Calculated properties

At the r2SCAN+rVV10 level, Pr2NCl3 in Ibam (remark: 4f moments left out) shows a total magnetic moment per atom of 0.0 μB/atom.
At the r2SCAN with HSE06 band edges level, an O self-interstitial in holmium tantalate in C2/c (defect formation energy minimized over growth conditions) shows a charge-state +2 formation energy (EF at the VB maximum) of 1.29 eV, a charge-state +1 formation energy (EF at the VB maximum) of 1.82 eV, a charge-state 0 formation energy (EF at the VB maximum) of 2.69 eV, a charge-state -1 formation energy (EF at the VB maximum) of 5.59 eV and a charge-state -2 formation energy (EF at the VB maximum) of 8.24 eV.
At the r²SCAN level, Nb5O9 in P-1 shows a ħω_p of 0.92 eV, a r.m.s. Fermi speed of 1.52 ×10⁵ m/s, an interconnect figure of merit ρλ of 93.8 ×10⁻¹⁶ Ω m², a smallest intraband plasma frequency of 0.76 eV, an ωp,max of 1.06 eV and a resistivity–mean free path product along the best axis of 72.8 ×10⁻¹⁶ Ω m².
According to PBEsol, NdRh2Pt3 in Cmmm has an atomic volume of 17 Å3/atom.
At the r²SCAN level, Ti2CrGa in P4/mmm shows a density of states at the Fermi energy of 0.39 per eV per atom.
At the r²SCAN level, ZrSiSb2 in Pm shows a bulk elastic modulus of 89 GPa.
At the OFR2 level, MoSi2-type Hf2Cu in I4/mmm shows an E_form of -0.1 eV atom⁻¹.
According to r2SCAN+rVV10, K6I5Br in C2/m has a hole band mass in a direction inclined at 3° to [100] of 2.5 m_0, a hole effective mass along b of 2.6 m_0 and a hole effective mass at 3° from the c* axis of 3.1 m_0.
At the r²SCAN level, Nd3Os4Ge13 in Pm-3n shows a neodymium 5d density of states at the Fermi energy per eV per neodymium atom of 0.35, an osmium 5d density of states at the Fermi energy per eV per osmium atom of 0.63, a germanium 4s density of states at the Fermi energy per eV per germanium atom of 0.035 and a germanium 4p density of states at the Fermi energy per eV per germanium atom of 0.30.
At the r²SCAN level, RuIrO4 in Cmmm shows an elastic tensor component C11 of 532 GPa, an elastic tensor component C12 of 69.8 GPa, an elastic tensor component C13 of 197 GPa, an elastic tensor component C22 of 514 GPa, an elastic tensor component C23 of 204 GPa and an elastic tensor component C33 of 628 GPa.
At the r²SCAN level, K2PdC2 in P-3m1 (at 300 K) shows an isochoric heat capacity Cv of 1.46 MJ/(m³ K).
According to r²SCAN, Na3WO3F3 in R3 (-1.2% uniaxial strain along [0001]) has a strain energy Es of 0.336 meV per atom and a tension-positive uniaxial stress of -0.677 GPa.
At the r2SCAN+rVV10 level, ThCu4Al8 in I4/mmm shows a Wulff shape elongation of 1.03, a Wulff shape flatness of 1, a dominant facet family's share of the equilibrium crystal shape (ECS) area of 29 %, a mean surface energy of the equilibrium morphology of 1.397 J m-2, a formation energy of a 5 nm nanoparticle of -0.134 eV atom⁻¹ and a sphericity Ψ of the equilibrium particle shape of 0.96.
At the r²SCAN level, Ta4GeB3 in P6_3/mmc shows an optical reflectivity R at 450 nm of 47 %, an optical reflectivity R at 550 nm of 47 %, an optical reflectivity R at 633 nm of 49 % and an optical reflectivity R at 650 nm of 50 %.
At the r²SCAN level, the (001) facet of KLa3Sc2Ru4As4O5 in P4/mmm shows a γ_surf of 0.8 J m-2.
At the r²SCAN level, Mg2Ag6Sb in P4_2/mnm shows a density of 8.20 g/cm^3, a signed distance to the hull of all other phases (positive above) of 67 meV per atom, an atomisation energy per atom of 2.68 eV atom⁻¹ and an electronic density of states at the Fermi level N(EF) of 0.22 per eV per atom.